DFT results

[DFT (r2SCAN)] Bi2SnS4 (R-3m): unit cell volume (hexagonal axes, 21 atoms) = 557.6 Å³, volume per atom = 26.55 Å³
[r2SCAN+U] BiMn2O6 (P-31m): unit cell volume (Z = 2) = 200.3 Å³
[DFT (PBEsol)] Zr2NbC (P63/mmc): unit cell volume (8 atoms) = 135.1 Å³
[r2SCAN+rVV10] AuInMoS4 (P1): unit cell volume (Z = 4) = 595.3 Å³
[DFT (r2SCAN)] BiZnIn2O6 (R3): unit cell volume (hexagonal axes, 30 atoms) = 385.2 Å³
[DFT (r2SCAN)] LiAu3 (P6_3/mmc): unit cell volume = 131.0 Å³, number of atoms in the cell = 8
[MACE-MPA-0 (machine-learned potential)] NbVO4 (I4_1md): unit cell volume = 279.5 Å³, number of formula units Z = 4
[DFT (r2SCAN)] Ba3PtIn (C2/m): unit cell volume = 863.0 Å³, number of atoms in the cell = 20
[DFT (r2SCAN)] TaMo2Si4 (Amm2): unit cell volume (28 atoms) = 396.2 Å³
[DFT (r2SCAN)] BaSrNbZrO6 (Pmmm): unit cell volume = 140.1 Å³, number of atoms in the cell = 10
[DFT (PBEsol)] Sr3Cd2P4 (C2/m): unit cell volume = 431.9 Å³, number of atoms in the cell = 18
[MACE-MPA-0 (machine-learned potential)] GaAlNSb (Pmm2) (remark: doubtful: it relaxed to a cell whose proportions differ from the given one's by over 8%): unit cell volume = 73.98 Å³, number of atoms in the cell = 4, volume per atom = 18.50 Å³
[TM] AuCu3-type UIn3 (remark: not the ground state): unit cell volume (Z = 1) = 95.96 Å³
[DFT (PBEsol)] Mg2SSe (P3m1): unit cell volume (12 atoms) = 291.5 Å³
[DFT (PBEsol)] boron phosphide (BP) (R-3m): unit cell volume (hexagonal axes) = 139.2 Å³, number of atoms in the cell = 12
[r2SCAN+U] Sr2MgNpO6 (P2_1/c): unit cell volume = 272.2 Å³, number of atoms in the cell = 20, volume per atom = 13.61 Å³
[DFT (r2SCAN)] Mg3BeN2O (P4/mmm): unit cell volume (7 atoms) = 71.54 Å³, volume per atom = 10.22 Å³
[optB88-vdW] GST124 (GeSb2Te4) (R3m): unit cell volume (hexagonal axes, Z = 3) = 697.6 Å³
[SG4] KBC (P6_3/mmc): unit cell volume = 67.93 Å³, number of atoms in the cell = 6
[DFT (r2SCAN)] Y3PdGe3 (C2/m): unit cell volume = 599.2 Å³, number of formula units Z = 4
[DFT (r2SCAN)] VGeP (P4/nmm): unit cell volume (Z = 2) = 85.05 Å³, volume per atom = 14.17 Å³
[MACE-MPA-0 (machine-learned potential)] La2Au2AlInGa4 (Pmm2): unit cell volume (10 atoms) = 218.6 Å³, volume per atom = 21.86 Å³
[PBEsol+D3(BJ)] BAl2P3 (P3m1): unit cell volume (Z = 1) = 102.6 Å³
[PET-OMAD-S+D3(BJ) (machine-learned potential)] Sc6S2Se2Te5 (C2/m): unit cell volume = 728.8 Å³, number of formula units Z = 2
[SevenNet-l3i5 (machine-learned potential)] InNiSb2 (P-4m2): unit cell volume (Z = 1) = 112.8 Å³, volume per atom = 28.21 Å³
[DFT (r2SCAN)] Cs2RbAsF6 (Fm-3m): unit cell volume (Z = 4) = 836.1 Å³, volume per atom = 20.90 Å³
[DFT (PBE)] tetragonal sodium thioantimonate (P-42_1c): unit cell volume (16 atoms) = 385.9 Å³
[DFT (r2SCAN)] Ba3Ag2 (P-6m2): unit cell volume = 240.9 Å³, number of formula units Z = 1, volume per atom = 48.17 Å³
[MACE-MPA-0 (machine-learned potential)] PtPd3GeSi3 (Pm): unit cell volume (Z = 1) = 121.9 Å³
[optB88-vdW] cubic silicon diarsenide: unit cell volume = 230.0 Å³, number of atoms in the cell = 12
[r2SCAN+U] LiCoP2O7 (P21): unit cell volume (22 atoms) = 254.1 Å³, volume per atom = 11.55 Å³
[hybrid DFT (HSE06)] Ti3FeTe6 (R-3): unit cell volume (hexagonal axes) = 698.6 Å³, number of atoms in the cell = 30